Computed values

Compound  Symmetry  Case  Method  Remark  Result
bcc chromium metal  -  -  r2SCAN meta-GGA  -  ΔHf 0.00 eV/atom
TiTaSi2As2  No. 99  -  r2SCAN meta-GGA  -  Fermi-level density of states 0.29 per eV per atom
C6H16I2N2Pt  C2/c  -  r2SCAN+SOC  -  spin splitting of the valence band 0.00 meV; spin-splitting parameter α of the valence band 0.00 eV Å; conduction-band spin splitting 0.00 meV; spin-splitting coefficient α for conduction electrons 0.00 eV Å
Hg5O4Br2  No. 72  -  r2SCAN shifted to the HSE06 gap  -  static index of refraction (electronic only) 2.35; ion-clamped dielectric constant 5.50; index of refraction n for 589 nm light 2.59; Δn (long-wavelength limit) 0.069; Δn at 589 nm 0.060; direct absorption onset at α = 1 μm⁻¹ 2.05 eV
CaPdAu2  No. 166  -  r2SCAN meta-GGA  -  ωp 4.57 eV; Fermi velocity vF (rms) 7.32 ×10⁵ m/s; interconnect figure of merit ρλ 18.4 ×10⁻¹⁶ Ω m²; plasma frequency along the direction where it is lowest 3.98 eV; ωp,max 4.83 eV; product of bulk resistivity and mean free path (ρ0λ) along the optimal axis 17.6 ×10⁻¹⁶ Ω m²
La2AuGe  No. 11  -  r2SCAN meta-GGA  -  5d orbital population per La atom (occupied states) 2.1; occupied La 5d band center relative to the Fermi level -2.17 eV; 4f orbital population per La atom (occupied states) 0.2; occupied La 4f band center relative to the Fermi level -1.77 eV; 5d orbital population per Au atom (occupied states) 9.5; occupied Au 5d band center relative to the Fermi level -5.08 eV
VNbWRu3  P4mm  +1.6% biaxial strain in the (001) plane  PET-MAD-S 1.6 (machine-learned potential)  -  strain energy Es 8.088 meV/atom; average in-plane stress (tensile positive) 5.184 GPa
potassium pentafluoroaluminate  No. 123  -  HSE06 hybrid DFT  -  calculated smallest valence-to-conduction band separation at the same k-point 8.70 eV
(102)-oriented chalcopyrite beryllium silicon nitride surface  -  -  r2SCAN+rVV10  -  surface energy 3.11 J m-2
(110)-oriented Zr3Ge surface  No. 86  outermost layer 2 Zr, subsurface ZrGe  r2SCAN meta-GGA  -  mean in-plane tensile surface stress 0.9 N/m
As40Te42Se18 glass (at.%)  -  -  r2SCAN+rVV10  a learned potential made the glass  dens. 5.07 g/cm^3
WNi9Ge2  P4/mmm  -  r2SCAN meta-GGA  -  L* (CIELAB colour) 82; CIELAB a* (+ red, − green) 2; CIELAB yellow-blue coordinate b* 2; metric chroma C*ab 3